Calculated properties

According to PET-MAD-S 1.6 (machine-learned potential), cubic TiSiO4 (space group F-43m) has a volume of the unit cell of 489.7 Å³, a number of atoms in the cell of 24 and a volume per atom of 20.41 Å³.
According to TM, rhombohedral Pb5S2Se3 (space group R3m) has a volume of the unit cell (hexagonal axes) of 1045 Å³ and a number of formula units Z of 3.
According to r²SCAN, monoclinic Sn2Tl2Pm7Ca5N4 (space group P2/m) has a volume of the unit cell (20 atoms) of 482.4 Å³.
At the r²SCAN level, rhombohedral Nb3Al4C6 (space group R-3m) shows a volume of the unit cell (hexagonal axes, Z = 3) of 439.0 Å³.
According to r²SCAN, orthorhombic Li3P7 (space group P2_12_12_1) has a volume of the unit cell (Z = 4) of 789.6 Å³.
At the r²SCAN+D3(BJ) level, TaSTe (space group P-6m2) shows a volume of the unit cell of 137.1 Å³ and a number of formula units Z of 2.
At the SevenNet-l3i5 (machine-learned potential) level, tetragonal Al2NiTa (space group I-4m2) shows a volume of the unit cell of 118.1 Å³ and a number of atoms in the cell of 8.
According to r²SCAN+U, CaV3O6 (space group P42/nmc) has a volume of the unit cell (Z = 4) of 416.0 Å³.
According to r²SCAN, BaPbO3 (space group Imma) has a volume of the unit cell of 315.8 Å³ and a number of formula units Z of 4.
According to r²SCAN, V4NiP (space group P4/mcc) has a volume of the unit cell of 150.2 Å³, a number of atoms in the cell of 12 and a volume per atom of 12.52 Å³.
According to PET-MAD-S 1.6 (machine-learned potential), zinc-blende AlAs (space group F-43m) has a volume of the unit cell (8 atoms) of 183.4 Å³.
According to PET-OMat-S (machine-learned potential), tetragonal NiRu4Nb3 (space group I4/mmm) has a volume of the unit cell of 244.3 Å³ and a number of formula units Z of 2.
At the r²SCAN level, Zr3Cu3C (space group Fd-3m) shows a volume of the unit cell (Z = 16) of 1707 Å³.
According to r²SCAN+rVV10, Cs6HgCl8 (space group R-3) has a volume of the unit cell (hexagonal axes, 45 atoms) of 1635 Å³.
At the r²SCAN level, trigonal Al2Ga2NSb3 (space group P3m1) shows a volume of the unit cell of 193.6 Å³, a number of formula units Z of 1 and a volume per atom of 24.20 Å³.
At the rVV10 level, tetragonal LiTi2 (space group I4/mmm) shows a volume of the unit cell (Z = 2) of 108.9 Å³.
At the r²SCAN level, orthorhombic In2LaBr5 (space group Pnma) shows a volume of the unit cell of 1060 Å³ and a number of formula units Z of 4.
At the GGA-PBEsol level, Ni2Co7 (space group Immm) shows a volume of the unit cell of 187.3 Å³ and a number of atoms in the cell of 18.
According to GGA-PBEsol, tetragonal V2BaAs2 (space group I4/mmm) has a volume of the unit cell of 203.5 Å³ and a number of atoms in the cell of 10.
At the r²SCAN level, trigonal ZnAsP (space group P3m1) shows a volume of the unit cell (3 atoms) of 52.18 Å³.
According to GGA-PBEsol, inverse spinel MgGa2O4 (space group Imma) has a volume of the unit cell of 284.6 Å³ and a number of atoms in the cell of 28.
According to r²SCAN, cubic PaS (space group Fm-3m) has a volume of the unit cell of 168.4 Å³ and a number of formula units Z of 4.
According to r²SCAN+U, CuIn2PuO8 (space group P-1) has a volume of the unit cell (12 atoms) of 152.4 Å³.
According to r²SCAN, cubic Rb2SiF6 (space group Fm-3m) has a volume of the unit cell (36 atoms) of 593.6 Å³ and a volume per atom of 16.49 Å³.
According to r²SCAN+rVV10, rhombohedral Mn5Se2S3 (space group R-3m) has a volume of the unit cell (hexagonal axes) of 538.5 Å³, a number of formula units Z of 3 and a volume per atom of 17.95 Å³.
According to GGA-PBEsol, monoclinic SnLa4SbTe2 (space group P2/m) has a volume of the unit cell (Z = 1) of 267.4 Å³ and a volume per atom of 33.43 Å³.
According to r²SCAN, VCr2C2 (space group Cmcm) has a volume of the unit cell (20 atoms) of 192.4 Å³ and a volume per atom of 9.620 Å³.
According to r²SCAN, rhombohedral Pd2K3H3 (space group R-3m) has a volume of the unit cell (hexagonal axes, Z = 3) of 471.6 Å³.
According to r²SCAN, triclinic Ta24Ba5SiO66 (space group P1) has a volume of the unit cell (96 atoms) of 1288 Å³.
At the r²SCAN level, tetragonal IrCu2GdSr2O8 (space group P4/mmm) shows a volume of the unit cell of 171.2 Å³ and a number of atoms in the cell of 14.
According to LDA, pyrite-type GeO2 has a volume of the unit cell (Z = 4) of 102.3 Å³.
According to r²SCAN, trigonal NiAl8MoTiTa (space group P3m1) has a volume of the unit cell of 178.5 Å³ and a number of atoms in the cell of 12.